{"formula": "O7Sc2Ti2", "sg": "C2/m, #12", "xc": "harmonic phonons in HSE06 (as a correction to r2SCAN's)", "⟨ωph⟩ (HSE06) [1/cm]": 392, "zero-point vibrational energy calculated with HSE06 [meV per atom]": 72.8, "minimum phonon frequency over cell-doubling q-points from HSE06 (negative values denote imaginary frequencies) [1/cm]": 81, "phonon ω_max (HSE06) [1/cm]": 1000, "O mean force constant ⟨F⟩ from HSE06 [N/m]": 225, "O-projected mean phonon frequency ⟨ω⟩ from HSE06 [1/cm]": 430}